At the r2SCAN+rVV10 level, a random substitutional alloy of Cd0.629Ge0.371Te (F-43m) (remark: The cell didn't keep the structure that is given, since its atoms moved up to 1.2 Å from their sites and it was strained by 14%, so its values are those of a distorted form) shows a ⟨Cd–Te⟩ bond length of 2.85 Å and a ⟨Ge–Te⟩ bond length of 2.88 Å.